DFT results

## amorphous In76Sn17Hf7 oxide
r²SCAN+rVV10 results
remark: a learned potential made the glass
cv (harmonic, 500 K): 0.407 kJ/(kg K)
cv (harmonic, 600 K): 0.418 kJ/(kg K)

## melt-quenched amorphous In2O3–Ga2O3 (68 mol% In2O3, 32 mol% Ga2O3)
r²SCAN+rVV10 results
remark: a learned potential made the glass
cv (harmonic, 100 K): 0.176 kJ/(kg K)
cv (harmonic, 150 K): 0.255 kJ/(kg K)
cv (harmonic, 200 K): 0.315 kJ/(kg K)
cv (harmonic, 250 K): 0.359 kJ/(kg K)
cv (harmonic, 300 K): 0.391 kJ/(kg K)
cv (harmonic, 400 K): 0.431 kJ/(kg K)

## melt-quenched amorphous (SiO2)0.663(SrO)0.301(Al2O3)0.036
r²SCAN+rVV10 results
remark: a learned potential made the glass
cv (harmonic, 100 K): 0.253 kJ/(kg K)
cv (harmonic, 150 K): 0.370 kJ/(kg K)
cv (harmonic, 200 K): 0.464 kJ/(kg K)
cv (harmonic, 250 K): 0.541 kJ/(kg K)
cv (harmonic, 300 K): 0.604 kJ/(kg K)
cv (harmonic, 400 K): 0.697 kJ/(kg K)

## a-Fe84P16 (at.%)
r²SCAN results
remark: a learned potential made the glass
cv (harmonic, 500 K): 0.463 kJ/(kg K)
cv (harmonic, 600 K): 0.469 kJ/(kg K)

## melt-quenched amorphous Te70Sb30
r²SCAN+rVV10 results
remark: a learned potential made the glass
cv (harmonic, 100 K): 0.169 kJ/(kg K)
cv (harmonic, 150 K): 0.184 kJ/(kg K)
cv (harmonic, 200 K): 0.190 kJ/(kg K)
cv (harmonic, 250 K): 0.193 kJ/(kg K)
cv (harmonic, 300 K): 0.194 kJ/(kg K)
cv (harmonic, 400 K): 0.196 kJ/(kg K)

## amorphous Ta73Hf19La8 oxide
r²SCAN+rVV10 results
remark: a learned potential made the glass
cv (harmonic, 500 K): 0.342 kJ/(kg K)
cv (harmonic, 600 K): 0.354 kJ/(kg K)

## melt-quenched amorphous In16As7Se77 (at.%)
r²SCAN+rVV10 results
remark: a learned potential made the glass
cv (harmonic, 500 K): 0.291 kJ/(kg K)
cv (harmonic, 600 K): 0.292 kJ/(kg K)

## melt-quenched amorphous (ZrO2)0.726(Ta2O5)0.172(Al2O3)0.102
r²SCAN+rVV10 results
remark: a learned potential made the glass
cv (harmonic, 500 K): 0.486 kJ/(kg K)
cv (harmonic, 600 K): 0.504 kJ/(kg K)

## melt-quenched amorphous HfO2–TiO2–ZrO2 (79 mol% HfO2, 12 mol% TiO2, 9 mol% ZrO2)
r²SCAN+rVV10 results
remark: a learned potential made the glass
cv (harmonic, 100 K): 0.124 kJ/(kg K)
cv (harmonic, 150 K): 0.187 kJ/(kg K)
cv (harmonic, 200 K): 0.237 kJ/(kg K)
cv (harmonic, 250 K): 0.275 kJ/(kg K)
cv (harmonic, 300 K): 0.302 kJ/(kg K)
cv (harmonic, 400 K): 0.337 kJ/(kg K)

## amorphous Ta23.5Ba4.6Ge2.8O69
r²SCAN+rVV10 results
remark: a learned potential made the glass
cv (harmonic, 500 K): 0.355 kJ/(kg K)
cv (harmonic, 600 K): 0.367 kJ/(kg K)

## a-Co40Fe40B20
r²SCAN results
remark: a learned potential made the glass
cv (harmonic, 500 K): 0.489 kJ/(kg K)
cv (harmonic, 600 K): 0.498 kJ/(kg K)

## melt-quenched amorphous Si0.9B0.1O1.81N0.1
r²SCAN+rVV10 results
remark: a learned potential made the glass
cv (harmonic, 100 K): 0.257 kJ/(kg K)
cv (harmonic, 150 K): 0.408 kJ/(kg K)
cv (harmonic, 200 K): 0.537 kJ/(kg K)
cv (harmonic, 250 K): 0.647 kJ/(kg K)
cv (harmonic, 300 K): 0.740 kJ/(kg K)
cv (harmonic, 400 K): 0.885 kJ/(kg K)

## amorphous Sb23Te77
r²SCAN+rVV10 results
remark: a learned potential made the glass
cv (harmonic, 500 K): 0.196 kJ/(kg K)
cv (harmonic, 600 K): 0.197 kJ/(kg K)

## amorphous Si80La15Zr5 oxynitride with 35% N
r²SCAN+rVV10 results
remark: a learned potential made the glass
cv (harmonic, 500 K): 0.723 kJ/(kg K)
cv (harmonic, 600 K): 0.768 kJ/(kg K)

## melt-quenched amorphous (SiO2)0.788(BaO)0.176(B2O3)0.036
r²SCAN+rVV10 results
remark: a learned potential made the glass
cv (harmonic, 100 K): 0.239 kJ/(kg K)
cv (harmonic, 150 K): 0.351 kJ/(kg K)
cv (harmonic, 200 K): 0.442 kJ/(kg K)
cv (harmonic, 250 K): 0.519 kJ/(kg K)
cv (harmonic, 300 K): 0.583 kJ/(kg K)
cv (harmonic, 400 K): 0.681 kJ/(kg K)

## amorphous Si41Al38Ca21 oxide
r²SCAN+rVV10 results
remark: a learned potential made the glass
cv (harmonic, 100 K): 0.268 kJ/(kg K)
cv (harmonic, 150 K): 0.426 kJ/(kg K)
cv (harmonic, 200 K): 0.556 kJ/(kg K)
cv (harmonic, 250 K): 0.663 kJ/(kg K)
cv (harmonic, 300 K): 0.749 kJ/(kg K)
cv (harmonic, 400 K): 0.874 kJ/(kg K)

## melt-quenched amorphous Sb25Se44S31 (at.%)
r²SCAN+rVV10 results
remark: a learned potential made the glass
cv (harmonic, 100 K): 0.227 kJ/(kg K)
cv (harmonic, 150 K): 0.270 kJ/(kg K)
cv (harmonic, 200 K): 0.292 kJ/(kg K)
cv (harmonic, 250 K): 0.305 kJ/(kg K)
cv (harmonic, 300 K): 0.312 kJ/(kg K)
cv (harmonic, 400 K): 0.320 kJ/(kg K)

## melt-quenched amorphous B0.53Si0.47O0.69N0.69
r²SCAN+rVV10 results
remark: a learned potential made the glass
cv (harmonic, 100 K): 0.231 kJ/(kg K)
cv (harmonic, 150 K): 0.388 kJ/(kg K)
cv (harmonic, 200 K): 0.533 kJ/(kg K)
cv (harmonic, 250 K): 0.663 kJ/(kg K)
cv (harmonic, 300 K): 0.777 kJ/(kg K)
cv (harmonic, 400 K): 0.960 kJ/(kg K)

## melt-quenched amorphous Si0.56Al0.22Zr0.22O1.33N0.37
r²SCAN+rVV10 results
remark: a learned potential made the glass
cv (harmonic, 100 K): 0.205 kJ/(kg K)
cv (harmonic, 150 K): 0.338 kJ/(kg K)
cv (harmonic, 200 K): 0.451 kJ/(kg K)
cv (harmonic, 250 K): 0.545 kJ/(kg K)
cv (harmonic, 300 K): 0.621 kJ/(kg K)
cv (harmonic, 400 K): 0.731 kJ/(kg K)

## amorphous Al66Si34 oxide
r²SCAN+rVV10 results
remark: a learned potential made the glass
cv (harmonic, 500 K): 0.999 kJ/(kg K)
cv (harmonic, 600 K): 1.06 kJ/(kg K)

## melt-quenched amorphous Si0.64Mg0.36O0.46N0.79
r²SCAN+rVV10 results
remark: a learned potential made the glass
cv (harmonic, 100 K): 0.223 kJ/(kg K)
cv (harmonic, 150 K): 0.391 kJ/(kg K)
cv (harmonic, 200 K): 0.538 kJ/(kg K)
cv (harmonic, 250 K): 0.661 kJ/(kg K)
cv (harmonic, 300 K): 0.761 kJ/(kg K)
cv (harmonic, 400 K): 0.906 kJ/(kg K)

## melt-quenched amorphous (Ta2O5)0.522(Sc2O3)0.204(TiO2)0.23(La2O3)0.044
r²SCAN+rVV10 results
remark: a learned potential made the glass
cv (harmonic, 100 K): 0.147 kJ/(kg K)
cv (harmonic, 150 K): 0.221 kJ/(kg K)
cv (harmonic, 200 K): 0.279 kJ/(kg K)
cv (harmonic, 250 K): 0.322 kJ/(kg K)
cv (harmonic, 300 K): 0.355 kJ/(kg K)
cv (harmonic, 400 K): 0.397 kJ/(kg K)

## melt-quenched amorphous 66.8SiO2·33.2Li2O
r²SCAN+rVV10 results
remark: a learned potential made the glass
cv (harmonic, 100 K): 0.333 kJ/(kg K)
cv (harmonic, 150 K): 0.540 kJ/(kg K)
cv (harmonic, 200 K): 0.711 kJ/(kg K)
cv (harmonic, 250 K): 0.848 kJ/(kg K)
cv (harmonic, 300 K): 0.958 kJ/(kg K)
cv (harmonic, 400 K): 1.12 kJ/(kg K)

## melt-quenched amorphous B77C12Si6N5 (mass density 1.938 g cm⁻³)
r²SCAN+rVV10 results
remark: a learned potential made the glass
cv (harmonic, 100 K): 0.203 kJ/(kg K)
cv (harmonic, 150 K): 0.433 kJ/(kg K)
cv (harmonic, 200 K): 0.674 kJ/(kg K)
cv (harmonic, 250 K): 0.894 kJ/(kg K)
cv (harmonic, 300 K): 1.08 kJ/(kg K)
cv (harmonic, 400 K): 1.37 kJ/(kg K)